Simulation summary

MgZr6Zn [Pm-3]
functional: DFT-r2SCAN
plasma frequency: 3.26 eV
square root of the mean-square Fermi velocity: 2.67 ×10⁵ m/s
ρ_0λ product: 14.9 ×10⁻¹⁶ Ω m²

Pd6AuIn [C2/m]
functional: DFT-r2SCAN
plasma frequency: 4.91 eV
square root of the mean-square Fermi velocity: 4.79 ×10⁵ m/s
ρ_0λ product: 11.2 ×10⁻¹⁶ Ω m²
smallest principal plasma frequency: 4.50 eV
maximum Drude plasma frequency: 5.20 eV
electrical resistivity times electron mean free path (ρ·λ) for transport along the best axis: 10.2 ×10⁻¹⁶ Ω m²

Cu4Ga6La [#187]
functional: DFT-r2SCAN
plasma frequency: 4.92 eV
square root of the mean-square Fermi velocity: 6.65 ×10⁵ m/s
ρ_0λ product: 15.0 ×10⁻¹⁶ Ω m²
smallest principal plasma frequency: 4.59 eV
maximum Drude plasma frequency: 5.52 eV
electrical resistivity times electron mean free path (ρ·λ) for transport along the best axis: 12.5 ×10⁻¹⁶ Ω m²

Ag2In7La3 [#166]
functional: DFT-r2SCAN
plasma frequency: 3.25 eV
square root of the mean-square Fermi velocity: 5.03 ×10⁵ m/s
ρ_0λ product: 25.8 ×10⁻¹⁶ Ω m²
smallest principal plasma frequency: 2.92 eV
maximum Drude plasma frequency: 3.40 eV
electrical resistivity times electron mean free path (ρ·λ) for transport along the best axis: 23.4 ×10⁻¹⁶ Ω m²

Ba2Bi3 [Pnna]
functional: r2SCAN+rVV10
plasma frequency: 2.56 eV
square root of the mean-square Fermi velocity: 5.70 ×10⁵ m/s
ρ_0λ product: 46.0 ×10⁻¹⁶ Ω m²
smallest principal plasma frequency: 1.15 eV
maximum Drude plasma frequency: 3.05 eV
electrical resistivity times electron mean free path (ρ·λ) for transport along the best axis: 33.2 ×10⁻¹⁶ Ω m²

In5RuY3 [#189]
functional: DFT-r2SCAN
plasma frequency: 3.13 eV
square root of the mean-square Fermi velocity: 4.15 ×10⁵ m/s
ρ_0λ product: 22.4 ×10⁻¹⁶ Ω m²
smallest principal plasma frequency: 2.90 eV
maximum Drude plasma frequency: 3.24 eV
electrical resistivity times electron mean free path (ρ·λ) for transport along the best axis: 21.6 ×10⁻¹⁶ Ω m²

Ag6BiSn [#25]
functional: DFT-r2SCAN
plasma frequency: 4.88 eV
square root of the mean-square Fermi velocity: 8.63 ×10⁵ m/s
ρ_0λ product: 18.6 ×10⁻¹⁶ Ω m²
smallest principal plasma frequency: 4.54 eV
maximum Drude plasma frequency: 5.46 eV
electrical resistivity times electron mean free path (ρ·λ) for transport along the best axis: 16.1 ×10⁻¹⁶ Ω m²

Ga5Ni2Ti [#139]
functional: DFT-r2SCAN
plasma frequency: 3.62 eV
square root of the mean-square Fermi velocity: 5.02 ×10⁵ m/s
ρ_0λ product: 20.2 ×10⁻¹⁶ Ω m²
smallest principal plasma frequency: 2.55 eV
maximum Drude plasma frequency: 4.05 eV
electrical resistivity times electron mean free path (ρ·λ) for transport along the best axis: 16.5 ×10⁻¹⁶ Ω m²